Computed values

Task: estimate the r2SCAN result for ScZr2 (space group Cmcm).
Answer: electron–phonon coupling constant λ 0.43, proportion of the total e-ph coupling strength λ carried by the three lowest-lying branches 19 %, SC transition temperature (Tc) 0.48 K, anisotropic superconducting transition temperature 0.51 K, superconducting transition temperature from the McMillan formula 0.54 K and Tc^AD 0.55 K

Task: estimate the HSE06 result for CoMn2Fe3(PO4)6 (space group P1).
Answer: calculated energy band gap 2.26 eV